DFT results

We ran r²SCAN on the Pd-Au compound PdAu₂ (Immm) and found that its density ρ is 16.69 g/cm³, its formation energy with respect to competing phases is 2 meV per atom, its cohesive energy (E_coh) is 3.75 eV/atom and its D(EF) is 0.30 per eV per atom.
We ran GGA-PBEsol on ThAsSe (P4/nmm) and found that its density ρ is 9.14 g/cm³ and its D(EF) is 0.42 per eV per atom.
When the gadolinium cobalt nickel silicide GdCo₂Ni₄Si₄ (Amm2) is calculated with r²SCAN, the density ρ is 7.56 g/cm³, the cohesive energy (E_coh) is 5.21 eV/atom and the D(EF) is 0.35 per eV per atom.
When the barium manganese oxide Ba₃MnO₄ (P2₁) is calculated with r²SCAN+rVV10, the density ρ is 5.68 g/cm³ and the cohesive energy (E_coh) is 5.25 eV/atom.